DFT results

trigonal BiSe2Tl (space group P-3m1, no. 164) / r2SCAN+rVV10 / density 7.82 g/cm³ / cohesive energy 2.99 eV/atom
hexagonal Al3Tc2Th (space group P6/mmm, no. 191) / DFT-PBE / density 7.80 g/cm³ / energy above competing phases 38 meV/atom / cohesive energy 5.45 eV/atom / states at Fermi level 0.74 per eV per atom
tetragonal AsBeLi (space group P4/nmm, no. 129) / rev-vdW-DF2 / density 3.51 g/cm³ / energy above competing phases -116 meV/atom; vs experimental value: density 3.41 g/cm³ (ZrSiS type, single crystal)
orthorhombic Al2LiMgNiY (space group Cmcm, no. 63) / DFT-PBE / density 3.39 g/cm³ / cohesive energy 3.56 eV/atom / states at Fermi level 0.60 per eV per atom
α-Li2IrO3 (space group C2/m) / DFT-PBE / density 7.60 g/cm³ / energy above competing phases -47 meV/atom / cohesive energy 4.72 eV/atom
B2 AlRh (space group Pm-3m, no. 221) / DFT (r2SCAN) / density 8.17 g/cm³ / cohesive energy 5.68 eV/atom / states at Fermi level 0.22 per eV per atom; vs experimental value: density 8.1 g/cm³ (X-ray)
Be2Ti3N4 (space group R-3m) / DFT-PBE / density 4.69 g/cm³ / energy above competing phases 86 meV/atom / cohesive energy 6.29 eV/atom / states at Fermi level 0.37 per eV per atom
triclinic Br4P2 (space group P-1, no. 2) / r2SCAN+D4 / density 3.34 g/cm³ / energy above competing phases 18 meV/atom